{"formula": "Pnma ZrGe(110) on F-43m SiGe(110)", "xc": "r²SCAN+rVV10 with HSE06 band edges", "remark": "this method failed a lab check: a barrier's change between two metals on one substrate", "n-type barrier height [eV]": 0.39, "p-type barrier height [eV]": 0.62}
{"formula": "interface between La and Cd2SeTe (110)", "xc": "r²SCAN with HSE06 band edges", "remark": "this method failed a lab check: a barrier's change between two contacts on one III–V crystal; this method failed a lab check: a barrier's change between two nitrides or other such compounds on Si or Ge", "n-type barrier height [eV]": -0.26, "p-type barrier height [eV]": 1.35}
{"formula": "interface between Ta2Ni and Ge (111)", "xc": "r²SCAN with HSE06 band edges", "remark": "this method failed its lab check", "n-type barrier height [eV]": 0.59, "p-type barrier height [eV]": 0.07}
{"formula": "interface between Ni2Si and Si (110), with N segregation", "xc": "r²SCAN with HSE06 band edges", "remark": "this method failed its lab check", "n-type barrier height [eV]": 0.56, "p-type barrier height [eV]": 0.56}